We ran DFT-r2SCAN on Na3Mg2SbO6 (C2/m) and found that its formation energy relative to the convex hull is 0.0 meV per atom, its cohesion energy is 4.44 eV/atom, its calculated density is 4.23 g/cm³ and its formation energy with SOC is -2.246 eV/atom.
We ran DFT-r2SCAN on Mg8Cu2Zn (Immm) and found that its real part of the dielectric function at 633 nm is -29 and its imaginary part of the dielectric function at 633 nm is 26.